First-principles data

Crystal; Symmetry; Case; Theory; Atomic volume [Å3/atom]
Ta12NbO33; No. 5; -; DFT-r2SCAN; 13.8
MgHgO2; No. 166; uniaxially strained by -1% along [1-100]; DFT-r2SCAN; 13.3
La2NiCu; No. 38; -; WC; 22.5
Ta4WIr5; No. 123; -; DFT-r2SCAN; 15.6